* Co5Ni2Rh (space group Pmmn): DFT (r2SCAN) net magnetization 1.51 T, spin polarization at the Fermi level -57 %
* Ba2Eu(AsO4)2 (space group R-3m): DFT (r2SCAN) energy above the convex hull 42 meV/atom, E_coh 5.15 eV per atom, mass density 5.89 g/cc
* PbGe8C (space group R3m): DFT (r2SCAN) (remark: doubtful: the k-mesh, or the interpolation on it, may be too coarse) density of states N(E) averaged over approximately EF ± 0.2 eV 0.079 states/eV per atom
* AgCuZnSnSe4 (space group I-4): r2SCAN+rVV10 u_rms,∥c(Ag, 298 K) 0.174 angstrom, rms thermal displacement of Ag atoms normal to the c axis at 298 K 0.167 angstrom, u_rms,∥c(Cu, 298 K) 0.144 angstrom, rms thermal displacement of Cu atoms normal to the c axis at 298 K 0.147 angstrom, u_rms,∥c(Zn, 298 K) 0.120 angstrom, rms thermal displacement of Zn atoms normal to the c axis at 298 K 0.130 angstrom
* Pd4Pt3Au (space group C2/m): DFT (r2SCAN) magnetic moment 0.29 μB per atom
* TiPtTe4 (space group P-3m1): optB88-vdW (remark: doubtful: it includes the strain energy of another functional's geometry) formation enthalpy -0.48 eV per atom
* Ca5Bi6O8Cl12 (space group Immm): AMSET without the carriers' screening of phonons (r2SCAN's bands fitted to HSE06's, with spin-orbit coupling) AMSET-calculated electron mobility μe at 900 K 1 cm2/V·s, AMSET-calculated power factor (PF) at 900 K, maximised over electron concentration 1.4 μW/(cm K²), thermoelectric power from AMSET for 10¹⁹ electrons/cm³ at 900 K -458 μV/K, ZT at optimal n-type doping (T = 900 K, assumed κL) 0.12, AMSET-calculated n-type mobility at 900 K along the axis with the second-highest mobility 1 cm2/V·s, intrinsic electron–polar-phonon scattering rate at 900 K 1462.8 per ps
* CuPdCo2O4 (space group P2/m): DFT (r2SCAN) spectral reflectance at 589 nm 38.01 %, extinction coefficient κ (λ = 589 nm) 1.848, refractive index at 193 nm 1.738
* Hf2ZrFe3 (space group P4/mmm): DFT (r2SCAN) 5d-projected local density of states at the Fermi level per eV per hafnium atom 0.20, 4d-projected local density of states at the Fermi level per eV per zirconium atom 0.22, 3d-projected local density of states at the Fermi level per eV per iron atom 0.30
* SbLaO3 (space group R3m): DFT-PBEsol shear sound speed (polycrystalline) 1.675 km s⁻¹, elastic-constant Debye temperature TD 205.7 K
* Tl2Ag2US4 (space group C2/m): DFT (r2SCAN) depth of the opposite-spin VBM below the overall VBM 0.81 eV, CBM offset between the two spin channels 0.18 eV
* Bi2SiO5 (space group Cmc21), Cl on O's site, site 8b at 0.25 0.49 0.22: r2SCAN with HSE06 band edges (remark: further charges may be stable) number of unpaired electrons (q = +1) 0.00, number of unpaired electrons (q = 0) 1
* C40 HfSn2: DFT (r2SCAN) λ⟨ω²⟩ (r2SCAN) 66 meV², logarithmically averaged phonon energy ħω_log 12.1 meV
* InAsS4 (space group I-4), Ru(As) defect, 1 of 5 replaced: PBEsol+SOC total magnetic moment per cell 0.996 μ_B, largest local magnetic moment (spin contribution) 0.451 μ_B, maximum absolute local orbital moment 0.001 μ_B
* Co6OF11 (space group P1): r2SCAN+U magnetic moment 0.06 μB per atom
* alpha-bismuth iron oxide: r2SCAN+U shifted to the HSE06 gap E_onset (direct absorption, α = 1/μm) 3.48 eV, calculated energy difference ΔE (absorption onset minus band gap) 0.05 eV, E_onset (direct absorption, α = 10/μm) 3.63 eV, direct contribution to the absorption coefficient at 589 nm 0.00 per μm, ideal solar cell efficiency for a 0.5 μm thick absorber with direct absorption only 1.3 %